First-principles data

Task: estimate the r2SCAN+rVV10 result for SnC2O4 [C2/c].
Answer: B0 21 GPa

Task: estimate the r2SCAN result for V3CaO7 [Pnma].
Answer: B0 59 GPa

Q: What does r2SCAN+U give for TiCoLa2O6 [P21/c]?
A: The B0 is 165 GPa.

Task: estimate the HSE06 result for Ca5Se4Te [I4/m].
Answer: B0 48 GPa